Simulation summary

According to DFT-r2SCAN, LiRu2Ir [P3m1, No. 156] has a total spin moment of 0.00 μB per formula unit.
According to DFT-r2SCAN, layered LiCrO2 has a total spin moment of 0.00 μB per formula unit.
At the DFT-HSE06 level, CrBO4 [I-4, No. 82] (remark: another spin order may be lower) shows a total spin moment of 1.00 μB per formula unit.
At the r2SCAN+U level, CaV2(AsO4)2F2 [C2, No. 5] shows a total spin moment of 0.00 μB per formula unit.
At the DFT-PBEsol level, W3Fe3Ge2 [Pmmm, No. 47] (remark: another spin order may be lower) shows a total spin moment of 5.74 μB per formula unit.
According to DFT-HSE06, Co5Al7 [Amm2, No. 38] (remark: doubtful: the cells may be in different spin or electronic states, so their differences needn't come from the stated change; another spin order may be lower) has a total spin moment of 5.85 μB per formula unit.
According to r2SCAN+rVV10, Rb2PdP2 [Cmcm] has a total spin moment of 0.00 μB per formula unit.
At the DFT-r2SCAN level, NaLiBa2F6 [Fm-3m] shows a total spin moment of 0.00 μB per formula unit.
At the r2SCAN+rVV10 level, Na5SbS4Cl2 [Amm2, No. 38] shows a total spin moment of 0.00 μB per formula unit.
According to vdW-DF-cx, Hg2Cd [R3m, No. 160] has a total spin moment of 0.00 μB per formula unit.
According to DFT-PBEsol, YHo3N4 [Pm-3m, No. 221] (remark: another spin order may be lower) has a total spin moment of 12.04 μB per formula unit.
At the DFT-r2SCAN level, Ba(N3)2 [P2_1/m, No. 11] shows a total spin moment of 0.00 μB per formula unit.
At the r2SCAN+U level, Sr2Co(BO3)2 [C2/m, No. 12] shows a total spin moment of 0.00 μB per formula unit.
According to DFT-r2SCAN, Y3Sb2Te [P-3m1, No. 164] has a total spin moment of 0.00 μB per formula unit.
According to DFT-r2SCAN, Rb3Mn2Br7 [I4/mmm] has a total spin moment of 0.00 μB per formula unit.
At the DFT-r2SCAN level, MnV2O5 [Cmcm, No. 63] shows a total spin moment of 0.00 μB per formula unit.
At the DFT-r2SCAN level, NaYOs3Si3 [P4/nmm, No. 129] shows a total spin moment of 0.00 μB per formula unit.
According to r2SCAN+U, BaLaCr2O8 [C2, No. 5] has a total spin moment of 1.00 μB per formula unit.
According to DFT-r2SCAN, LiMnPtSi [F-43m] has a total spin moment of 4.0 μB per formula unit.
At the DFT-r2SCAN level, Dy2Mn3Si [R-3m, No. 166] (remark: 4f moments left out) shows a total spin moment of 0.00 μB per formula unit.
At the DFT-PBEsol level, MoMnIr6 [P-6m2, No. 187] (remark: not the ground state) shows a total spin moment of 2.18 μB per formula unit.
At the DFT-r2SCAN level, Al3B [P-6m2] shows a total spin moment of 0.00 μB per formula unit.
At the DFT-r2SCAN level, PdTi35N36 [P4/mmm] shows a total spin moment of 0.00 μB per formula unit.
According to HSEsol, CaCu2TeBr2 [P2_1/c, No. 14] has a total spin moment of 0.00 μB per formula unit.
At the r2SCAN+rVV10 level, IrNi2AgO6 [R3] (remark: doubtful) shows a total spin moment of 2.23 μB per formula unit.
At the r2SCAN+U level, BaLaMnF7 [P2_1/c, No. 14] (remark: the magnetic order is undecided) shows a total spin moment of 5.0 μB per formula unit.
According to DFT-HSE06, La8CrV7O32 [P1, No. 1] (remark: the magnetic order is undecided) has a total spin moment of 1.00 μB per formula unit.
At the DFT-r2SCAN level, PbVGe2O7 [Ama2, No. 40] (remark: another spin order may be lower) shows a total spin moment of 1.00 μB per formula unit.
At the r2SCAN+rVV10 level, YAgS2 [R-3m, No. 166] shows a total spin moment of 0.00 μB per formula unit.
According to r2SCAN+rVV10, Ba3Sn2O5S2 [I4/mmm, No. 139] has a total spin moment of 0.00 μB per formula unit.
At the DFT-r2SCAN level, LiAlRe2O8 [Cmmm, No. 65] shows a total spin moment of 0.00 μB per formula unit.
At the r2SCAN+U level, Lu6CoV5O24 [F222, No. 22] shows a total spin moment of 4.00 μB per formula unit.